First-principles data

| crystal | symmetry | case | functional | result |
|---|---|---|---|---|
| Fr2RbPuCl6 | Fm-3m | - | r²SCAN+rVV10 | ΔE to next VB (same spin) 0.25 eV; absolute energy difference between the majority- and minority-spin VBMs 2.82 eV |
| SrP2O6 | P21/c | (011) surface, ending in O over PO2, from the bulk band edges | r2SCAN | surface electron affinity χ 1.94 eV |
| ZrSn₂Se₄ | Pbam | - | r²SCAN+rVV10 | vibrational free energy at 50 K 21 meV per atom; vibrational free energy at 100 K 14 meV per atom; vibrational free energy at 200 K -14 meV per atom; vibrational free energy at 298 K -53 meV per atom; vibrational free energy at 600 K -217 meV per atom; vibrational free energy at 1000 K -495 meV per atom |
| La₆FeAl₂ | P6̄2m | - | r2SCAN | E_f -0.14 eV atom⁻¹ |
| HfCuAu | I4mm | - | r2SCAN | product of resistivity and electron mean free path along the least favourable axis 29.0 ×10⁻¹⁶ Ω m²; transport spin polarization -2 % |
| BaCu(SeO₃)₂ (201) | C2/c | terminated by a half layer of Ba over SeO, from the bulk band edges | r2SCAN | surface electron affinity χ 3.61 eV |
| Ta on F-terminated diamond(111) | - | - | r2SCAN | interface energy -3.07 J/m^2 |
| Sc₂AgZn₃ | Fmmm | - | r2SCAN | PDOS(E_F) of scandium 3d orbitals per eV per atom of Sc 0.96; PDOS(E_F) of silver 4d orbitals per eV per atom of Ag 0.052; PDOS(E_F) of zinc 3d orbitals per eV per atom of Zn 0.011 |